Calculated properties

* melt-quenched amorphous Zr$_{62}$Ni$_{38}$ (at.%): r²SCAN (remark: a learned potential made the glass; this method failed its lab check) total thermal conductivity at 300 K 4.95 W/(m K), electronic thermal conductivity at 300 K 4.35 W/(m K), vibrational thermal conductivity at 300 K 0.60 W/(m K)